DFT results

optPBE-vdW predicts that Ca3Pd (Pnma) (remark: doubtful: it includes the strain energy of another functional's geometry) has a formation energy of -0.48 eV atom⁻¹.
SevenNet-0 (machine-learned potential) gives MnVFeSi (Pmm2) (4 + 4 superlattice) a formation energy of -0.38 eV atom⁻¹.
r²SCAN gives Au2MgGeS4 (Pmn21) a formation energy of -0.52 eV atom⁻¹.
r²SCAN predicts that NaBa3N (P6_3/mmc) has a formation energy of -0.40 eV atom⁻¹.
WC gives HfWNbC3 (P3m1) (remark: doubtful: it includes the strain energy of another functional's geometry) a formation energy of -0.53 eV atom⁻¹.
r²SCAN predicts that Ga6NP4As (P3m1) has a formation energy of -0.38 eV atom⁻¹.
r2SCAN+U predicts that Rb2CeNpO6 (Fm-3m) has a formation energy of -2.94 eV atom⁻¹.
HSE predicts that NiAu2Si (I4/mmm) has a formation energy of 0.14 eV atom⁻¹.
rev-vdW-DF2 predicts that Sc3RhNi2 (P4/mmm) has a formation energy of -0.69 eV atom⁻¹.
DFT-LDA predicts that TiCuB (P-3m1) (remark: doubtful: it includes the strain energy of another functional's geometry) has a formation energy of -0.45 eV atom⁻¹.
N12 gives TiSiC2 (P3m1) a formation energy of -0.04 eV atom⁻¹.
PET-OMat-S (machine-learned potential) gives W2CoNiSi2 (R-3m) a formation energy of 0.15 eV atom⁻¹.